| formula | space group | case | functional | result |
|---|---|---|---|---|
| full-Heusler Fe2TiSi | - | (110) facet, spin-paired calculation | r2SCAN | work function 4.42 eV |
| Ca3Cd3CoO8 | R-3m, No. 166 | - | r2SCAN+U | distance to the next valence band of its spin 0.00 eV |
| Ni2PdPt3Sb6 | R-3, No. 148 | - | PBEsol+DMFT | largest lasting moment of a d shell in the paramagnet 0.089 μB; largest instantaneous moment of a d shell 0.971 μB; mass enhancement of the quasiparticles 1.119 |
| Na2SO3 | P-3, No. 147 | - | r2SCAN | electron mass (in the ab plane) 1.6 m_e; electron mass (along c) 1.3 m_e |